DFT results

When orthorhombic CsF5K2Rb2 (Immm) is calculated with r2SCAN+rVV10, the wavenumber of the softest optical phonon is 45 1/cm, the max. Gamma-point phonon frequency (incl. LO/TO splitting) is 305 1/cm and the total width of the hyperbolic bands is 123 1/cm.
When orthorhombic FrKS3 (Cmc21) is calculated with r2SCAN+rVV10, the calculated density is 3.85 g/cm³.
When trigonal calcium magnesium nitride (P-3m1) (temperature: 300, carriers: holes, doping: 19) is calculated with r²SCAN, the ion-clamped dielectric constant passed to AMSET is 5.2, the ε_static as supplied to AMSET is 15.7, the effective polar-mode energy E_po is 61 meV and the longitudinal elastic constant c_l (input to AMSET) is 220 GPa.
We ran a fit to the RPA's screening (on r2SCAN's bands) on orthorhombic BK2NaP2 (Immm) and found that its screening wavenumber is 1.10 Å⁻¹.
We ran GGA-PBEsol on rhombohedral MgO2Zn (R3m) (under uniaxial strain of +2.25% in the [11-20] direction, other dimensions fixed) and found that its strain energy is 3.050 meV/atom and its applied uniaxial stress (σ > 0 for tension) is 4.630 GPa.
We ran r²SCAN on orthorhombic CPV3 (Cmcm) and found that its calculated density is 5.81 g/cm³, its formation energy ΔE_cp relative to the most competing phases is 11 meV/atom, its cohesive energy is 5.80 eV/atom and its D(E_F) is 0.69 per eV per atom.
We ran EAM (force field) on cubic AlZr3 (Pm-3m) and found that its alloy formation energy referenced to the Fm-3m phases of zirconium and aluminum is 35.99 meV/atom.
We ran rev-vdW-DF2 on LiBaF3 (Pm-3m) and found that its atomic volume is 12.8 Å3/atom.